With r²SCAN, we obtain for cubic sodium technetium oxide NaTcO$_{3}$ [Pm$\bar{3}$m] a least plasma energy over polarisations of 4.28 eV, a share of sunlight that a flat surface absorbs of 41 % and a share of daylight that a film 20 nm thick passes of 72 %. With GGA-PBEsol, we obtain for CaPt2Al2 [I4/mmm] (wavelength: 633, thickness: 10) a least plasma energy over polarisations of 4.93 eV, a ratio of the second-greatest to the greatest of the three principal plasma energies of 1, a reflectance at 633 nm of 75 %, a plasmonic quality −ε1/ε2 at 633 nm of 1.27, a lightness L* of 87 and a redness a* of -5. With r²SCAN, we obtain for cubic PtSbS [P2$_{1}$3] (wavelength: 950, thickness: 200) a least plasma energy over polarisations of 2.65 eV, a reflectance at 950 nm of 52 %, a plasmonic quality −ε1/ε2 at 950 nm of 0.22, a lightness L* of 69, a redness a* of -5 and a yellowness b* of -2. With r²SCAN, we obtain for orthorhombic strontium copper oxide Sr$_{2}$Cu$_{3}$O$_{5}$ [Immm] a least plasma energy over polarisations of 0.27 eV, a share of sunlight that a flat surface absorbs of 61 %, a plasmonic quality −ε1/ε2 at 633 nm of 0.00, a reflectance at 633 nm of 37 % and a contrast of the reflectance between polarisations at 633 nm of 73 points. Calculations on trigonal ordered AgTe$_{1.5}$S$_{0.5}$ [P$\bar{3}$m1] with r²SCAN+rVV10 yield a least plasma energy over polarisations of 2.10 eV and a mean ε2 of the transitions between bands from 800 to 2500 nm of 70.0. Calculations on Ca4NiAu [Pmc21] with r²SCAN yield a least plasma energy over polarisations of 2.91 eV, a share of sunlight that a flat surface absorbs of 34 %, a plasmonic quality −ε1/ε2 at 633 nm of 0.91, a reflectance at 633 nm of 64 %, a transmittance of daylight through a film 10 nm thick of 48 % and a contrast of the reflectance between polarisations at 633 nm of 8 points. Calculations on HfTiCCl2 [P21/m] (wavelength: 633, thickness: 10) with GGA-PBEsol yield a least plasma energy over polarisations of 0.12 eV, a reflectance at 633 nm of 32 %, a plasmonic quality −ε1/ε2 at 633 nm of 0.00, a lightness L* of 56, a redness a* of 4 and a yellowness b* of 2. Calculations on ZrRuSi [P-62m] (wavelength: 633, thickness: 10) with r²SCAN yield a least plasma energy over polarisations of 2.13 eV, a ratio of the second-greatest to the greatest of the three principal plasma energies of 0.34, a reflectance at 633 nm of 54 %, a plasmonic quality −ε1/ε2 at 633 nm of 0.00, a lightness L* of 78 and a redness a* of 0.00. With GGA-PBEsol, we obtain for B2 ScCu [Pm-3m] (wavelength: 555, thickness: 10) a least plasma energy over polarisations of 5.25 eV, a ratio of the second-greatest to the greatest of the three principal plasma energies of 1, a reflectance at 555 nm of 39 %, a plasmonic quality −ε1/ε2 at 555 nm of 0.12, a lightness L* of 69 and a redness a* of 7. Calculations on PtAu2Al6 [I4/mmm] with r²SCAN yield a least plasma energy over polarisations of 7.49 eV, a share of sunlight that a flat surface absorbs of 23 %, a plasmonic quality −ε1/ε2 at 633 nm of 4.04, a reflectance at 633 nm of 88 %, a transmittance of daylight through a film 10 nm thick of 70 % and a contrast of the reflectance between polarisations at 633 nm of 1 points. With r²SCAN, we obtain for trigonal Li-Zn compound Li$_{3}$Zn [P$\bar{3}$m1] (wavelength: 300, thickness: 10) a least plasma energy over polarisations of 6.69 eV, a reflectance at 300 nm of 74 %, a plasmonic quality −ε1/ε2 at 300 nm of 1.78, a lightness L* of 93, a redness a* of 1 and a yellowness b* of 2. With GGA-PBE, we obtain for KZnAl3Ge [Cmcm] (wavelength: 633, thickness: 10) a least plasma energy over polarisations of 1.61 eV, a reflectance at 633 nm of 64 %, a plasmonic quality −ε1/ε2 at 633 nm of 0.00, a lightness L* of 88, a redness a* of -3 and a yellowness b* of -5. With r²SCAN, we obtain for tetragonal Ta-W-Al compound TaWAl$_{6}$ [P4/mmm] (wavelength: 633, thickness: 10) a least plasma energy over polarisations of 3.37 eV, a reflectance at 633 nm of 51 %, a plasmonic quality −ε1/ε2 at 633 nm of 0.00, a lightness L* of 76, a redness a* of 4 and a yellowness b* of -3. Calculations on trigonal Sn$_{2}$As$_{12}$P$_{7}$ [P$\bar{3}$] (wavelength: 633, thickness: 10) with r²SCAN yield a least plasma energy over polarisations of 2.13 eV, a ratio of the second-greatest to the greatest of the three principal plasma energies of 1, a reflectance at 633 nm of 42 %, a plasmonic quality −ε1/ε2 at 633 nm of 0.00, a lightness L* of 72 and a redness a* of -1. With GGA-PBEsol, we obtain for cubic uranium technetium carbide UTc$_{3}$C [Pm$\bar{3}$m] (wavelength: 633, thickness: 10) a least plasma energy over polarisations of 4.20 eV, a ratio of the second-greatest to the greatest of the three principal plasma energies of 1, a reflectance at 633 nm of 67 %, a plasmonic quality −ε1/ε2 at 633 nm of 0.09, a lightness L* of 83 and a redness a* of 2. With GGA-PBEsol, we obtain for hexagonal W-Re-Pt compound WRePt [P$\bar{6}$m2] (wavelength: 633, thickness: 10) a least plasma energy over polarisations of 3.28 eV, a reflectance at 633 nm of 65 %, a plasmonic quality −ε1/ε2 at 633 nm of 0.19, a lightness L* of 83, a redness a* of 1 and a yellowness b* of 1. Calculations on tetragonal K-Na-Bi compound KNa$_{2}$Bi$_{3}$ [P4/mmm] with r²SCAN+rVV10 yield a least plasma energy over polarisations of 1.83 eV, a share of sunlight that a flat surface absorbs of 28 %, a plasmonic quality −ε1/ε2 at 555 nm of 7.34, a reflectance at 555 nm of 71 % and a contrast of the reflectance between polarisations at 555 nm of 75 points. Calculations on tetragonal potassium niobium oxide KNb$_{3}$O$_{7}$ [I$\bar{4}$m2] (wavelength: 633, thickness: 200) with GGA-PBEsol yield a least plasma energy over polarisations of 0.64 eV, a ratio of the second-greatest to the greatest of the three principal plasma energies of 1, a width of the clear window above the lowest plasmon of 1.02 eV, a reflectance at 633 nm of 27 %, a plasmonic quality −ε1/ε2 at 633 nm of 0.83 and a lightness L* of 43. Calculations on orthorhombic MgGeAs [Cmcm] with r²SCAN yield a least plasma energy over polarisations of 1.56 eV, a share of sunlight that a flat surface absorbs of 53 %, a plasmonic quality −ε1/ε2 at 555 nm of 0.00, a reflectance at 555 nm of 29 %, a transmittance of daylight through a film 10 nm thick of 50 % and a contrast of the reflectance between polarisations at 555 nm of 22 points. Calculations on orthorhombic lithium indium iodide LiInI [Cmcm] (wavelength: 610, thickness: 10) with r²SCAN+rVV10 yield a least plasma energy over polarisations of 0.06 eV, a width of the clear window above the lowest plasmon of 1.05 eV, a reflectance at 610 nm of 46 %, a plasmonic quality −ε1/ε2 at 610 nm of 0.09, a lightness L* of 78 and a redness a* of -7. Calculations on YPd2Al [Fm-3m] (wavelength: 633, thickness: 10) with GGA-PBEsol yield a least plasma energy over polarisations of 5.69 eV, a reflectance at 633 nm of 64 %, a plasmonic quality −ε1/ε2 at 633 nm of 1.20, a lightness L* of 70, a redness a* of 18 and a yellowness b* of 25. Calculations on tetragonal Pt-Cu-Al compound Pt$_{3}$CuAl$_{8}$ [I4/mmm] with r²SCAN yield a least plasma energy over polarisations of 7.12 eV, a share of sunlight that a flat surface absorbs of 19 %, a plasmonic quality −ε1/ε2 at 532 nm of 2.71, a reflectance at 532 nm of 80 %, a transmittance of daylight through a film 10 nm thick of 57 % and a contrast of the reflectance between polarisations at 532 nm of 0 points. Calculations on ScAl2 [P63/mmc] (wavelength: 231, thickness: 10) with r²SCAN yield a least plasma energy over polarisations of 3.96 eV, a reflectance at 231 nm of 61 %, a plasmonic quality −ε1/ε2 at 231 nm of 0.75, a lightness L* of 81, a redness a* of 0.00 and a yellowness b* of 3. With r²SCAN+rVV10, we obtain for NaTa3O7 [I-4m2] a least plasma energy over polarisations of 0.61 eV, a share of sunlight that a flat surface absorbs of 48 %, a plasmonic quality −ε1/ε2 at 633 nm of 0.10, a reflectance at 633 nm of 42 %, a transmittance of daylight through a film 10 nm thick of 68 % and a contrast of the reflectance between polarisations at 633 nm of 17 points. Calculations on orthorhombic strontium calcium copper oxide SrCaCu$_{2}$O$_{4}$ [Amm2] with r²SCAN yield a least plasma energy over polarisations of 0.20 eV, a share of sunlight that a flat surface absorbs of 64 %, a plasmonic quality −ε1/ε2 at 633 nm of 0.00, a reflectance at 633 nm of 40 % and a contrast of the reflectance between polarisations at 633 nm of 78 points. With r²SCAN, we obtain for tetragonal Na-Sr-Hg compound Na$_{2}$Sr$_{2}$Hg [P4/mmm] a least plasma energy over polarisations of 3.21 eV, a share of sunlight that a flat surface absorbs of 24 %, a plasmonic quality −ε1/ε2 at 633 nm of 1.94, a reflectance at 633 nm of 76 %, a transmittance of daylight through a film 10 nm thick of 61 % and a contrast of the reflectance between polarisations at 633 nm of 6 points. Calculations on K2Ba2Pt [P-3m1] (wavelength: 633, thickness: 10) with r²SCAN yield a least plasma energy over polarisations of 2.71 eV, a width of the clear window above the lowest plasmon of 0.00 eV, a reflectance at 633 nm of 50 %, a plasmonic quality −ε1/ε2 at 633 nm of 0.75, a lightness L* of 72 and a redness a* of -2. With r²SCAN, we obtain for NaBi [P4/mmm] a least plasma energy over polarisations of 3.27 eV, a share of sunlight that a flat surface absorbs of 26 %, a plasmonic quality −ε1/ε2 at 250 nm of 0.48, a reflectance at 250 nm of 41 %, a transmittance of daylight through a film 10 nm thick of 77 % and a contrast of the reflectance between polarisations at 250 nm of 14 points. Calculations on Li2ZnSi [P63/mmc] with r²SCAN+rVV10 yield a least plasma energy over polarisations of 1.77 eV, a share of sunlight that a flat surface absorbs of 62 %, a plasmonic quality −ε1/ε2 at 555 nm of 0.00, a reflectance at 555 nm of 40 %, a transmittance of daylight through a film 10 nm thick of 35 % and a contrast of the reflectance between polarisations at 555 nm of 8 points. With GGA-PBEsol, we obtain for tetragonal calcium platinum silicide CaPt$_{2}$Si$_{2}$ [I4/mmm] (wavelength: 633, thickness: 10) a least plasma energy over polarisations of 4.71 eV, a reflectance at 633 nm of 62 %, a plasmonic quality −ε1/ε2 at 633 nm of 0.67, a lightness L* of 78, a redness a* of 3 and a yellowness b* of 20. With r²SCAN, we obtain for 4Hb-TaSe$_{2}$ (wavelength: 633, thickness: 200) a least plasma energy over polarisations of 1.00 eV, a reflectance at 633 nm of 25 %, a plasmonic quality −ε1/ε2 at 633 nm of 0.00, a lightness L* of 56, a redness a* of 5 and a yellowness b* of -5. Calculations on HgTi2Si2N5 [R-3m] (wavelength: 633, thickness: 10) with GGA-PBEsol yield a least plasma energy over polarisations of 0.19 eV, a reflectance at 633 nm of 58 %, a plasmonic quality −ε1/ε2 at 633 nm of 0.73, a lightness L* of 66, a redness a* of 18 and a yellowness b* of 29.